Simulation summary

MoIr2 (Cmcm); DFT-PBEsol; calculated Eg 0.00 eV
ordered Cs2Se0.5S0.5 (No. 123); hybrid DFT (HSE06); calculated Eg 2.80 eV